crystal & space group & theory & bulk modulus [GPa] \\
\hline
SiTe & R3m & r2SCAN+rVV10 & 42 \\
Ta3Sb & Pm-3n & DFT-r2SCAN & 199 \\
ZrPt6Ag & Amm2 & SevenNet-l3i5 (machine-learned potential) & 206 \\
PrNi4Cd & F-43m & DFT-r2SCAN & 133 \\